First-principles data

3C-SiC(110)–ScNi interface by r2SCAN with HSE06 band edges (remark: this method failed its lab check) -> electron barrier 0.31 eV, hole barrier 1.91 eV
orthorhombic perovskite GaYO3, temperature: 300 K by r2SCAN meta-GGA -> lattice thermal conductivity 7.2 W/(m K), isotopically pure lattice thermal conductivity 7.3 W/(m K), lattice thermal conductivity in 100 nm grains 4.9 W/(m K), lattice thermal diffusivity 2.4 mm²/s, isochoric heat capacity 2.95 MJ/(m³ K), heat capacity weighted anharmonic linewidth percent of frequency 2.3
PdCaF5 (Immm) by r2SCAN meta-GGA -> nearest neighbours (Pd–F) 1.94 Å, nearest neighbours (Ca–F) 2.18 Å
Al2InP3 (Imm2), +2.4% biaxial strain parallel to (001) by DFT (PBEsol) -> theoretical smallest direct gap 1.601 eV
BaSi7P10 (P1), +0.8% biaxial strain in the (001) plane by HSE06 hybrid DFT -> longest distance from P to its first shell of neighbours 2.313 Å, strain normal to the (001) plane -0.362 %
TaSi2 (I4/mmm) by LAK -> density of states within about 0.4 eV of the Fermi level 0.252 states/eV per atom
C11H14Ag2I3NS2 (P-1) by r2SCAN+rVV10 shifted to the HSE06 gap -> onset of direct absorption at 1 per μm 3.09 eV, theoretical onset above band gap 0.12 eV, onset of direct absorption at 10 per μm 3.88 eV, direct absorption at 589 nm 0.00 per μm, efficiency of an ideal solar cell 0.5 μm thick by direct absorption 3.6 %
TaLi2O3 (C2/m) by HSE06 hybrid DFT -> theoretical least direct gap 2.04 eV, theoretical band gap with spin-orbit coupling 1.46 eV, theoretical least direct gap with spin-orbit coupling 2.03 eV
TbTm3(PO4)4 (Cm) by r2SCAN meta-GGA -> energy above hull 2 meV/atom, density 6.23 g/cm³
ZnCdSe2 (Pmn2_1) by r2SCAN and r2SCAN+rVV10 -> largest Pockels coefficient 3.14 pm/V, largest n3r 50.8 pm/V, largest n3r over the permittivity along the field 5.16 pm/V
Sn2CoMn (P6/mmm), up-up-down spin configuration by v2-sregTM -> net moment 0.16 μB/atom
PtIrMg2 (P4/mmm) by r2SCAN meta-GGA -> states at the Fermi level per eV per atom of its element (Ir 5d) 0.37, states at the Fermi level per eV per atom of its element (Pt 5d) 0.18
PtTl2Rb2O6 (C2/m) by r2SCAN shifted to the HSE06 gap -> refractive index at long wavelengths 2.20, electronic permittivity 4.86, refractive index at 589 nm 2.35, birefringence at long wavelengths 0.344, birefringence at 589 nm 0.454, onset of direct absorption at 1 per μm 2.95 eV
Mg5PdAu2Sn2 (P4/mbm) by r2SCAN meta-GGA -> states at the Fermi level per eV per atom of its element (Pd 4d) 0.090, states at the Fermi level per eV per atom of its element (Au 5d) 0.050, states at the Fermi level per eV per atom of its element (Sn 5s) 0.052, states at the Fermi level per eV per atom of its element (Sn 5p) 0.59
TiBa2SiO6 (R-3m) by r2SCAN meta-GGA -> net moment 0.00 μB/atom
GaLaSr2O5 (Fmmm), Vac_{Sr} center, Wyckoff position 8f (0.25, 0.25, 0.25) by r2SCAN with HSE06 band edges (remark: further charges may be stable) -> zero phonon line (electron capture at charge -1) 4.08 eV, relaxation energy (electron capture at charge -1) 1.28 eV, mean phonon energy (electron capture at charge -1) 36 meV, lower bound on the Huang Rhys factor (electron capture at charge -1) 35.2, classical barrier to nonradiative capture (electron capture at charge -1) 1.53 eV, emission peak if radiative (electron capture at charge -1) 2.80 eV
SbKrF7 (P21/c) by r2SCAN+rVV10 -> energy above hull 0.0 meV/atom, cohesive energy 2.71 eV/atom, density 4.01 g/cm³, formation energy with spin-orbit coupling -1.705 eV/atom
B3Si (Imma) by WC (remark: doubtful: it includes the strain energy of another functional's geometry) -> energy of formation -0.04 eV/atom
PdNi4La2Si3 (P-4m2) by r2SCAN meta-GGA -> reflectance (450 nm) 46 %, reflectance (550 nm) 51 %, reflectance (633 nm) 57 %, reflectance (650 nm) 57 %
Ga3InO6 (Cm) by r2SCAN meta-GGA -> mean Bader charge (In) 2.00 e, mean Bader charge (Ga) 1.96 e, mean Bader charge (O) -1.31 e
SnAlCuSe4 (I-4) by r2SCAN+rVV10 -> lattice thermal conductivity along a at 300 K by the Boltzmann equation in r2SCAN 4.62 W/(m K), lattice thermal conductivity along b at 300 K by the Boltzmann equation in r2SCAN 4.62 W/(m K), lattice thermal conductivity along c at 300 K by the Boltzmann equation in r2SCAN 5.97 W/(m K), free path beyond which half of the heat is carried at 300 K by the Boltzmann equation in r2SCAN 95.6 nm, mean lattice thermal conductivity with one isotope of each element at 300 K by the Boltzmann equation in r2SCAN 5.16 W/(m K), share of the heat-carrying phonons' scattering that is by four-phonon collisions at 300 K by the Boltzmann equation in r2SCAN 10.2 %
NiCsI3 (P6_3/mmc) by r2SCAN+U+rVV10 -> mean Bader basin volume (Cs) 39.4 Å³, mean Bader basin volume (Ni) 12.4 Å³, mean Bader basin volume (I) 44.4 Å³
Mg2RhIn (Cmcm) by AM05 -> density of states within about 0.4 eV of the Fermi level 0.432 states/eV per atom, energy of mixing from Rh3In and Mg3In in the P63/mmc structure -202.6 meV/atom
SO3 (P2_1/c), +1.5% biaxial strain parallel to (001) by HSE06+D3(BJ) -> lowest optical phonon at the zone centre (negative if imaginary) 40.29 cm⁻¹